PET-MAD-S 1.6 (machine-learned potential) run on Al2 In4 N5 P1 (P3m1, #156) finished: bulk modulus = 133 GPa
DFT (r2SCAN) run on Ti2Al5 (C2/m), (100) surface, 11.3 Å film finished: mean distance to the nearest neighbour = 2.693 Å, distance between the film's outermost nuclei = 9.327 Å, shortest distance between two atoms = 2.653 Å
hybrid DFT (HSE06) run on As2 Cu6 La1 (P4/mmm, #123) (remark: doubtful: it includes the strain energy of another functional's geometry) finished: formation energy = -0.42 eV per atom
DFT (r2SCAN) run on Ga8 O8 Pt1 (Fm-3m, #225) finished: electron effective mass = 0.23 electron masses
r2SCAN+rVV10 run on H1 O3 V1 (P2_1/m, #11) finished: calculated band gap = 2.30 eV
r2SCAN+rVV10 run on B0.022In0.978As (F-43m, #216), random solid solution finished: mixing energy = 15.8 meV/atom, interaction parameter = 1.456 eV per shared site, density = 5.62 g/cm³, volume above Vegard's law = -0.1 %
DFT (r2SCAN) run on C2 Hf4 O1 (C2/m, #12) finished: mean Bader basin volume (Hf) = 15.0 Å³, mean Bader basin volume (C) = 13.1 Å³, mean Bader basin volume (O) = 10.9 Å³
DFT-PBEsol run on MgNi4Ga3 (R-3m), at 8 GPa finished: lattice constant a = 4.038 Å, lattice constant c = 19.76 Å, density = 8.359 g/cm³, mean distance to the nearest neighbour = 2.418 Å